First-principles data

NbO2Cl in P4/n was studied in r2SCAN, where its density equals 3.24 g/cm³, its energy above competing phases equals 20 meV/atom and its cohesive energy equals 5.83 eV/atom. Within r2SCAN, WFeB2 in Amm2 is found to have a log moment slope with log volume of 2.24 and a hydrostatic bulk modulus of 278 GPa. CsSnH2Br in Cm was studied in PBEsol, where its mean distance from the H site to its first shell of neighbours equals 1.809 Å. Within r2SCAN, Ca5MgAg4 in P4/mmm is found to have a states at the Fermi level per eV per atom of its element (Ca 3d) of 0.97 and a states at the Fermi level per eV per atom of its element (Ag 4d) of 0.034. Within r²SCAN+rVV10, substitutional Cu on the Pd site in Pd3Se8 in R-3 (1 in 9) is found to have a density of states within about 0.4 eV of the Fermi level of 0.539 states/eV per atom. Within HSE06, KInO2 in P63/mmc is found to have a calculated band gap of 3.72 eV. Within r2SCAN, LaPd2In2 in P21/m is found to have a states at the Fermi level per eV per atom of its element (La 5d) of 0.81, a states at the Fermi level per eV per atom of its element (La 4f) of 0.081, a states at the Fermi level per eV per atom of its element (Pd 4d) of 0.18, a states at the Fermi level per eV per atom of its element (In 5s) of 0.045 and a states at the Fermi level per eV per atom of its element (In 5p) of 0.53. SrAlGeO3(BO3) in R-3 was studied in r2SCAN, where its volume equals 11.4 Å³ per atom. Within r2SCAN, SrAl2S4 in Cccm (at 600 K) is found to have a lattice thermal conductivity within one 100 nm grain (a) of 3.5 W/(m K), a lattice thermal conductivity within one 100 nm grain (b) of 1.0 W/(m K) and a lattice thermal conductivity within one 100 nm grain (c) of 0.94 W/(m K). SrSnB2S6 in R-3 (at 300 K) was studied in r2SCAN, where its cubic forces at classical thermal displacements percent of harmonic equals 18, its four phonon percent of heat carrying phonons scattering equals 22 and its tunnelling percent of conductivity equals 15. MgSc6S8 in Fm-3m was studied in r2SCAN, where its field gradient Vzz (Mg) equals 0.00 ×10²¹ V/m² and its field gradient Vzz (Sc) equals -0.03 ×10²¹ V/m². Pb2SnSe2Te in P-3m1 (+4.5% biaxial strain in the (10-10) plane, other dimensions held) was studied in SevenNet-0 (machine-learned potential), where its energy relative to the unstrained cell equals 33.27 meV/atom and its mean in-plane stress, positive in tension equals 3.465 GPa. Within r2SCAN, orthorhombic KSCN is found to have a shear modulus of 10.7 GPa, a Young's modulus of 26.9 GPa, a Poisson ratio of 0.26, a density of 1.92 g/cm³, a hydrostatic bulk modulus of 18.0 GPa and a universal anisotropy index of 0.74. In experiments on it, the density is 1.89 g/cm³ (orthorhombic). Within PET-MAD-S 1.6 (machine-learned potential), V3AlC2 in P63/mmc (remark: without LO-TO splitting) is found to have a top optical phonon of 684 cm⁻¹. Within r²SCAN+rVV10, TeSe3 in P3121 is found to have a density of 5.32 g/cm³, an energy above competing phases of 3 meV/atom and a cohesive energy of 2.66 eV/atom. Ti2Fe3Ga in P63/mmc was studied in r2SCAN, where its net moment equals 0.62 μB per atom. Within r2SCAN, Ti5FeZn4 in P4/mmm (remark: doubtful) is found to have an energy of formation of -0.23 eV per atom. Within r²SCAN with spin–orbit coupling, Ag2GeS3 in Cmc21 (remark: The undoped crystal's own electrons and holes change the coefficient by 10 μV/K or more up to 10¹⁸ per cm³ at 900 K, and the second set's often at heavier doping and lower temperature too. Those values hang on the gap, and on giving electrons and holes the same relaxation time. r2SCAN usually makes a gap too narrow. HSE06 gives these bands a gap of 1.62 eV) is found to have a undoped carriers of each sign (600 K) of 4.5e+15 per cm³ and a undoped carriers of each sign (900 K) of 1.9e+17 per cm³. Ca6Si5N2 in Pmmn was studied in r2SCAN, where its states at the Fermi level equals 0.12 per eV per atom. TiCo5 in Cmmm was studied in PET-OMat-S (machine-learned potential), where its bulk modulus equals 170 GPa. Cd2InSn in P21/m (on the lattice of Ag2InSn) was studied in LDA, where its density of states within about 0.4 eV of the Fermi level equals 0.367 states/eV per atom. NbFe4Ni in F-43m was studied in r2SCAN, where its permittivity at 633 nm (ε1) equals -3.0 and its permittivity at 633 nm (ε2) equals 30. Within r²SCAN+rVV10, a Tl2Pb(SeO4)2(0001) slab in R-3m (terminated by Tl over 3 O, from the bulk band edges) is found to have a surface electron affinity of 2.16 eV. Ir2Ag3 in R-3m was studied in PBEsol, where its energy of formation equals 0.29 eV per atom.